{"compound": "WTaB", "space_group": "Cmcm, #63", "method": "r2SCAN", "modulus of elasticity in shear [GPa]": 194, "E-modulus [GPa]": 481, "lateral contraction ratio ν": 0.24, "density [g/cc]": 16.2, "bulk modulus of elasticity [GPa]": 309, "universal elastic anisotropy (A_U)": 0.04}
{"compound": "AlCu₂Ba", "space_group": "P6₃/mmc, #194", "method": "r2SCAN", "modulus of elasticity in shear [GPa]": 22.3, "E-modulus [GPa]": 58.7, "lateral contraction ratio ν": 0.32, "density [g/cc]": 5.26, "bulk modulus of elasticity [GPa]": 52.5, "universal elastic anisotropy (A_U)": 4.1}
{"compound": "Nb3WMn8", "space_group": "P3m1", "method": "r2SCAN", "modulus of elasticity in shear [GPa]": 105, "E-modulus [GPa]": 244, "lateral contraction ratio ν": 0.16, "density [g/cc]": 8.69, "bulk modulus of elasticity [GPa]": 120, "universal elastic anisotropy (A_U)": 0.03}
{"compound": "orthorhombic GaLaO₃", "space_group": "Pnma, #62", "method": "r2SCAN", "modulus of elasticity in shear [GPa]": 89, "E-modulus [GPa]": 229}
{"compound": "D022 Ga₃Hf", "method": "r2SCAN", "modulus of elasticity in shear [GPa]": 82.6, "E-modulus [GPa]": 200, "lateral contraction ratio ν": 0.21, "density [g/cc]": 9.59, "bulk modulus of elasticity [GPa]": 114, "universal elastic anisotropy (A_U)": 0.40}
{"compound": "RhTbSr₃O₆", "space_group": "R3̄c, #167", "method": "r2SCAN", "modulus of elasticity in shear [GPa]": 65.1, "E-modulus [GPa]": 165, "lateral contraction ratio ν": 0.27, "density [g/cc]": 6.57, "bulk modulus of elasticity [GPa]": 117, "universal elastic anisotropy (A_U)": 0.33}
{"compound": "Cd₂Au₄Sr", "space_group": "I4/mmm, #139", "method": "r2SCAN", "modulus of elasticity in shear [GPa]": 24.3, "E-modulus [GPa]": 66.8, "lateral contraction ratio ν": 0.37, "density [g/cc]": 12.4, "bulk modulus of elasticity [GPa]": 87.2, "universal elastic anisotropy (A_U)": 0.56}
{"compound": "PbCa₂O₄", "space_group": "P6̄2m, #189", "method": "r2SCAN", "modulus of elasticity in shear [GPa]": 56, "E-modulus [GPa]": 145}
{"compound": "GaRhRuMn", "space_group": "F4̄3m, #216", "method": "r2SCAN", "modulus of elasticity in shear [GPa]": 113, "E-modulus [GPa]": 288, "lateral contraction ratio ν": 0.27, "density [g/cc]": 10.1, "bulk modulus of elasticity [GPa]": 211, "universal elastic anisotropy (A_U)": 0.35}
{"compound": "Ga₃RuTm", "space_group": "Pm3̄m, #221", "method": "r2SCAN", "modulus of elasticity in shear [GPa]": 65.6, "E-modulus [GPa]": 168, "lateral contraction ratio ν": 0.28, "density [g/cc]": 9.41, "bulk modulus of elasticity [GPa]": 126, "universal elastic anisotropy (A_U)": 0.64}
{"compound": "TiHfSi₂O₈", "space_group": "I4̄m2, #119", "method": "r2SCAN", "modulus of elasticity in shear [GPa]": 114, "E-modulus [GPa]": 294, "lateral contraction ratio ν": 0.29, "density [g/cc]": 5.54, "bulk modulus of elasticity [GPa]": 234, "universal elastic anisotropy (A_U)": 0.63}
{"compound": "V₃FeZn₂O₈", "space_group": "R3̄m, #166", "method": "r2SCAN+U", "modulus of elasticity in shear [GPa]": 69.4, "E-modulus [GPa]": 185, "lateral contraction ratio ν": 0.33, "density [g/cc]": 5.20, "bulk modulus of elasticity [GPa]": 187, "universal elastic anisotropy (A_U)": 0.33}
{"compound": "LiRb₂AsO₄", "space_group": "Cmc2₁, #36", "method": "r2SCAN", "modulus of elasticity in shear [GPa]": 13.6, "E-modulus [GPa]": 36.6, "lateral contraction ratio ν": 0.34, "density [g/cc]": 3.93, "bulk modulus of elasticity [GPa]": 38.5, "universal elastic anisotropy (A_U)": 1.7}
{"compound": "Zn₅Sr", "space_group": "P6/mmm, #191", "method": "r2SCAN", "modulus of elasticity in shear [GPa]": 37, "E-modulus [GPa]": 93}
{"compound": "SnInY₂", "space_group": "P2₁/m, #11", "method": "r2SCAN", "modulus of elasticity in shear [GPa]": 40.2, "E-modulus [GPa]": 100, "lateral contraction ratio ν": 0.25, "density [g/cc]": 6.12, "bulk modulus of elasticity [GPa]": 66.3, "universal elastic anisotropy (A_U)": 0.78}
{"compound": "Sn₂In₂SrBa", "space_group": "P6₃/mmc, #194", "method": "r2SCAN", "modulus of elasticity in shear [GPa]": 22.3, "E-modulus [GPa]": 55.2, "lateral contraction ratio ν": 0.24, "density [g/cc]": 5.72, "bulk modulus of elasticity [GPa]": 32.7, "universal elastic anisotropy (A_U)": 1.1}
{"compound": "B2 IrAl", "space_group": "Pm-3m", "method": "r2SCAN", "modulus of elasticity in shear [GPa]": 131, "E-modulus [GPa]": 335}
{"compound": "ScAs₃Te₆", "space_group": "P2₁/m, #11", "method": "r2SCAN+rVV10", "modulus of elasticity in shear [GPa]": 15, "E-modulus [GPa]": 38}
{"compound": "YZr2O5Cl", "space_group": "P-3m1", "method": "r2SCAN+rVV10", "modulus of elasticity in shear [GPa]": 40, "E-modulus [GPa]": 103}
{"compound": "Y₈P₃Se₄S", "space_group": "R3̄m, #166", "method": "r2SCAN", "modulus of elasticity in shear [GPa]": 55.8, "E-modulus [GPa]": 137, "lateral contraction ratio ν": 0.23, "density [g/cc]": 5.14, "bulk modulus of elasticity [GPa]": 85.4, "universal elastic anisotropy (A_U)": 0.75}
{"compound": "CuSc2AsS2", "space_group": "R3m", "method": "r2SCAN+rVV10", "modulus of elasticity in shear [GPa]": 46, "E-modulus [GPa]": 118}
{"compound": "WYO₄Br", "space_group": "P1̄, #2", "method": "r2SCAN", "modulus of elasticity in shear [GPa]": 24.9, "E-modulus [GPa]": 64.8, "lateral contraction ratio ν": 0.30, "density [g/cc]": 5.51, "bulk modulus of elasticity [GPa]": 53.6, "universal elastic anisotropy (A_U)": 1.6}
{"compound": "C₂₄H₂₄O₁₈Yb₂", "space_group": "P1̄, #2", "method": "r2SCAN+rVV10", "modulus of elasticity in shear [GPa]": 9.2, "E-modulus [GPa]": 25.0, "lateral contraction ratio ν": 0.36, "density [g/cc]": 2.38, "bulk modulus of elasticity [GPa]": 21.8, "universal elastic anisotropy (A_U)": 6.4}
{"compound": "La2RuCN2", "space_group": "Immm", "method": "r2SCAN+rVV10", "modulus of elasticity in shear [GPa]": 81, "E-modulus [GPa]": 208}
{"compound": "MnPt3", "space_group": "P63/mmc", "method": "r2SCAN", "modulus of elasticity in shear [GPa]": 73.1, "E-modulus [GPa]": 197, "lateral contraction ratio ν": 0.35, "density [g/cc]": 17.6, "bulk modulus of elasticity [GPa]": 219, "universal elastic anisotropy (A_U)": 0.33}
{"compound": "SrNi4Ga6", "space_group": "P-6m2", "method": "r2SCAN", "modulus of elasticity in shear [GPa]": 54.2, "E-modulus [GPa]": 140, "lateral contraction ratio ν": 0.29, "density [g/cc]": 7.41, "bulk modulus of elasticity [GPa]": 112, "universal elastic anisotropy (A_U)": 0.02}
{"compound": "Fe₄Hf₄Si₇", "space_group": "I4/mmm, #139", "method": "r2SCAN", "modulus of elasticity in shear [GPa]": 124, "E-modulus [GPa]": 298, "lateral contraction ratio ν": 0.21, "density [g/cc]": 8.98, "bulk modulus of elasticity [GPa]": 170, "universal elastic anisotropy (A_U)": 0.09}
{"compound": "Al₅PdTi₄", "space_group": "P4/mmm, #123", "method": "r2SCAN", "modulus of elasticity in shear [GPa]": 72.6, "E-modulus [GPa]": 182, "lateral contraction ratio ν": 0.25, "density [g/cc]": 4.57, "bulk modulus of elasticity [GPa]": 123, "universal elastic anisotropy (A_U)": 1.2}
{"compound": "Pd₂ZrY", "space_group": "Amm2, #38", "method": "r2SCAN", "modulus of elasticity in shear [GPa]": 28, "E-modulus [GPa]": 79}
{"compound": "In₃Rh₂Nb₃", "space_group": "P6̄2m, #189", "method": "r2SCAN", "modulus of elasticity in shear [GPa]": 69.3, "E-modulus [GPa]": 182, "lateral contraction ratio ν": 0.31, "density [g/cc]": 9.45, "bulk modulus of elasticity [GPa]": 160, "universal elastic anisotropy (A_U)": 0.14}
{"compound": "SrB₂Se₆", "space_group": "Cmc2₁, #36", "method": "r2SCAN+rVV10", "modulus of elasticity in shear [GPa]": 10.5, "E-modulus [GPa]": 27.9, "lateral contraction ratio ν": 0.33, "density [g/cc]": 4.39, "bulk modulus of elasticity [GPa]": 26.1, "universal elastic anisotropy (A_U)": 2.8}
{"compound": "LaTl₃O₆", "space_group": "Ia3̄, #206", "method": "r2SCAN", "modulus of elasticity in shear [GPa]": 28, "E-modulus [GPa]": 77}